Simulation summary

At the HSE06 hybrid DFT level, Sr<sub>2</sub>InTaO<sub>6</sub> [P2<sub>1</sub>/c, monoclinic] shows a total magnetic moment per formula unit of 0.00 μB.
According to r2SCAN meta-GGA, Ga<sub>3</sub>Al<sub>10</sub>O<sub>17</sub> [Cm, monoclinic] has a magnetic moment per formula unit of 0.00 μB.
At the HSE06 hybrid DFT level, TaFeNiAl [I-4m2] (remark: another spin order may be lower) shows a magnetic moment per formula unit of 2.0 μB.
According to r2SCAN meta-GGA, Rh<sub>4</sub>Bi<sub>3</sub>Sb [Pm, monoclinic] has a magnetic moment of 0.00 μB per formula unit.
At the r2SCAN+U+rVV10 level, MnFeO<sub>3</sub> [P-1, triclinic] shows a total spin moment of 1.0 μB per formula unit.
According to r2SCAN meta-GGA, Tl<sub>2</sub>Ca<sub>2</sub>O<sub>5</sub> [C2/m, monoclinic] has a net moment of 0.00 μB/formula unit.
At the r2SCAN meta-GGA level, Sc2PtAuSiSb [R3m] shows a magnetic moment per formula unit of 0.00 μB.
At the r2SCAN meta-GGA level, SrPdC4 [P6/mmm] shows a magnetic moment of 0.00 μB/formula unit.
At the DFT-LDA level, NbMo<sub>2</sub>VS<sub>8</sub> [P-6m2, hexagonal] shows a total spin moment of 0.00 μB per formula unit.
At the r2SCAN meta-GGA level, MoGe2 [P4/nmm] shows a net magnetisation of 0.00 μB per formula unit.
According to PBE+U, Li<sub>3</sub>NiIrO<sub>5</sub> [P-1, triclinic] has a net magnetic moment per f.u. of 0.00 μB.
At the DFT (PBEsol) level, L10 NiCu shows a total magnetic moment per formula unit of 0.00 μB.